Calculated properties

| Formula | Symmetry | Theory | Result |
|---|---|---|---|
| Ca₄Sb₂O (001) (I4/mmm)/CdTe (100) (F4̄3m) | - | r2SCAN+rVV10 with HSE06 band edges | valence band discontinuity ΔEv (positive if higher in Ca₄Sb₂O) 0.45 eV; conduction band discontinuity ΔEc (positive if higher in Ca₄Sb₂O) 0.53 eV |
| MgTiZn2 | Fm-3m | MACE-MPA-0 (machine-learned potential) | lowest zone-center optical phonon frequency (negative if imaginary) 116.6 cm^-1 |